{"compound": "Sc₃ZrN₄ (scandium zirconium nitride)", "space_group": "Cmmm", "system": "neutral V_N center (next to 4 Sc and 2 Zr), simulation box of 32 atoms", "method": "r2SCAN", "mean outward NN displacement Δr around the defect [Å]": 0.072, "displacement d_max of the most displaced host atom [Å]": 0.081}
{"compound": "ferroelectric LiNbO3", "space_group": "R3c", "system": "interstitial Ti, in the growth that favours it most", "method": "r2SCAN with HSE06 band edges", "formation energy for E_F in the middle of the band gap [eV]": -3.95}